DFT results

Crystal	Space group	Theory	Remark	Lowest optical phonon at the zone centre (negative if imaginary) [cm⁻¹]
SnTaGe2	Pmc21	PET-OMat-S (machine-learned potential)	doubtful: it relaxed to a cell whose proportions differ from the given one's by over 8%	-25.51